Formula	Space group	Functional	⟨V$_{Bader}$⟩(Ta) [Å^3]	⟨V$_{Bader}$⟩(Ru) [Å^3]
TaRu$_{3}$	Imm2, #44	r²SCAN	12.7	15.1